DFT results

Calculations on the I4/mcm Mo5Si3 (110)/P3121 GeO2 (10-11) interface with r2SCAN+rVV10 yield a shortest distance across of 2.20 Å and an interface dipole of -0.08 eV.

Calculations on the Pm-3m HoMg (110)/Pnma YScO3 (100) interface with r2SCAN+rVV10 yield a shortest distance across of 2.13 Å and an interface dipole of 1.16 eV.

Calculations on P63/mmc Pt2B(0001) on Fd-3m MgAl2O4(111) with r2SCAN+rVV10 yield a shortest distance across of 2.32 Å and an interface dipole of 3.33 eV.

With r2SCAN+rVV10, we obtain for the P213 RuSi (100)/P3121 GeO2 (10-11) interface a shortest distance across of 1.71 Å.

With r2SCAN+rVV10, we obtain for the Pm-3m RuAl (110)/F-43m AlAs (110) interface a shortest distance across of 2.37 Å and an interface dipole of 0.29 eV.

Calculations on P-3m1 TiSe2(0001) on Cc Cu2SiS3(010) with r2SCAN+rVV10 yield a shortest distance across of 3.36 Å and an interface dipole of 0.260 eV.

With r2SCAN+rVV10, we obtain for the P21/m Pt6Si5 (001)/Fm-3m LiCl (100) interface a shortest distance across of 2.45 Å and an interface dipole of 1.37 eV.

With r2SCAN+rVV10, we obtain for the P-3m1 Ti2O (0001)/F-43m AlSb (111)B interface a shortest distance across of 2.75 Å and an interface dipole of -0.562 eV.